r²SCAN gives NiPt₃Al₆ [P3m1] a cell volume V (Z = 1) of 153.8 Å³.

HSE predicts that Zr6NiIn2 [P-62m] has a cell volume V (Z = 1) of 194.0 Å³.

r²SCAN gives Ca₂ZnSi₃ [Imm2] a cell volume V of 245.2 Å³, a number of formula units Z of 2 and a volume per atom of 20.43 Å³.

r²SCAN gives Hf [Cmcm] a cell volume V of 177.5 Å³ and a number of atoms in the cell of 8.

GGA-PBEsol predicts that SrBi2HfSO5 [P1] has a cell volume V of 173.7 Å³ and a number of atoms in the cell of 10.

HSE06+D3 predicts that C6H16O14 [P-1] has a cell volume V of 258.9 Å³ and a number of formula units Z of 1.

GGA-PBE gives BaTh₂Au₃Si₃ [P-6m2] a cell volume V of 216.1 Å³ and a number of formula units Z of 1.

PET-MAD-S 1.6 (machine-learned potential) gives MoS3 [Pbcn] (remark: doubtful: it relaxed to a cell whose proportions differ from the given one's by over 8%) a cell volume V of 702.8 Å³ and a number of formula units Z of 8.

MACE-MPA-0 (machine-learned potential) gives Hf₄MoPd [P4/mmm] a cell volume V (6 atoms) of 118.0 Å³.

r²SCAN predicts that Zr₅W [P-1] has a cell volume V (6 atoms) of 131.2 Å³.

BEEF-vdW predicts that α-ThC₂ has a cell volume V (12 atoms) of 189.1 Å³.

MACE-MPA-0 (machine-learned potential) gives Sc₂AlN₃ [I4/mmm] a cell volume V (12 atoms) of 128.5 Å³.

r²SCAN gives KSnSb [P6₃mc] a cell volume V (6 atoms) of 220.8 Å³.

GGA-PBEsol gives In2PAs [Pmn21] a cell volume V (8 atoms) of 214.2 Å³.

r²SCAN gives Mg3GeO5 [R-3m] a cell volume V (hexagonal axes) of 2186 Å³ and a number of formula units Z of 24.

GGA-PBE predicts that Cd4Ca4As3PCl4 [P-6m2] has a cell volume V of 461.6 Å³, a number of atoms in the cell of 16 and a volume per atom of 28.85 Å³.